Computed values

We ran mBEEF on AuPt (P-6m2) and found that its volume of the conventional unit cell (2 atoms) is 39.06 Å³ and its volume per atom is 19.53 Å³.

When V6ReGa (Pm-3) is calculated with r²SCAN, the volume of the conventional unit cell (8 atoms) is 108.2 Å³.

We ran HSE on Ti2Cr (Cmcm) and found that its volume of the conventional unit cell (Z = 4) is 180.9 Å³ and its volume per atom is 15.07 Å³.

When ZrTi5N6 (C2/m) is calculated with r²SCAN+rVV10, the volume of the conventional unit cell is 237.7 Å³ and the number of atoms in the cell is 24.

We ran PET-MAD-S 1.6 (machine-learned potential) on Ti2HfVGe4Si4 (C222) and found that its volume of the conventional unit cell (24 atoms) is 359.3 Å³.

When Cu2Au2Zn (C2/m) is calculated with r²SCAN, the volume of the conventional unit cell is 144.2 Å³, the number of atoms in the cell is 10 and the volume per atom is 14.42 Å³.

We ran PW91 on TaW4Ti3 (Cmmm) and found that its volume of the conventional unit cell (16 atoms) is 264.1 Å³.

We ran rev-vdW-DF2 on TlAgSe (P4/nmm) and found that its volume of the conventional unit cell is 152.0 Å³, its number of atoms in the cell is 6 and its volume per atom is 25.33 Å³.